Computed values

* Nb7Fe3B8 in P6/mmm: r2SCAN N(E$_F$) 0.26 per eV per atom